First-principles data

Calculations on CsCuC2 (P42/mmc, no. 131) with r2SCAN yield a net magnetization of 0.00 Bohr magnetons per atom.
With r2SCAN, we obtain for MgZn3Ti2O8 (P2221, no. 17) a net magnetization of 0.00 Bohr magnetons per atom.
With r2SCAN, we obtain for Cd4SnBi4 (I-4, no. 82) a net magnetization of 0.00 Bohr magnetons per atom.
With r2SCAN, we obtain for Ca3Ru6Ga2Ge4 (I4/mmm, no. 139) a net magnetization of 0.00 Bohr magnetons per atom.
With r2SCAN+rVV10, we obtain for Ba2ZnI2Cl4 (I4/mmm, no. 139) a net magnetization of 0.00 Bohr magnetons per atom.
Calculations on NaLuF4 (P1, no. 1) with r2SCAN yield a net magnetization of 0.00 Bohr magnetons per atom.
With r2SCAN, we obtain for Ca2TlN (Cmcm, no. 63) a net magnetization of 0.00 Bohr magnetons per atom.
Calculations on Li2BiO2I (Amm2, no. 38) with r2SCAN+rVV10 yield a net magnetization of 0.00 Bohr magnetons per atom.
Calculations on LiZr5Sb3 (P63/mcm, no. 193) with r2SCAN yield a net magnetization of 0.00 Bohr magnetons per atom.
With r2SCAN, we obtain for NaFe2O4 (P2/m, no. 10) a net magnetization of 0.00 Bohr magnetons per atom.
Calculations on InAl3O6 (R32, no. 155) with PBE yield a net magnetization of 0.00 Bohr magnetons per atom.
With r2SCAN, we obtain for Mg2CoH5 (Cmcm, no. 63) a net magnetization of 0.00 Bohr magnetons per atom.
Calculations on CsPt6P2 (I4/mmm, no. 139) with r2SCAN yield a net magnetization of 0.00 Bohr magnetons per atom.
With vdW-DF-cx, we obtain for rhombohedral GeSe a net magnetization of 0.00 Bohr magnetons per atom.
Calculations on Tl2HgSe2 (Ibam, no. 72) with r2SCAN+rVV10 yield a net magnetization of 0.00 Bohr magnetons per atom.
Calculations on BiGeF5 (P21, no. 4) with PBE yield a net magnetization of 0.00 Bohr magnetons per atom.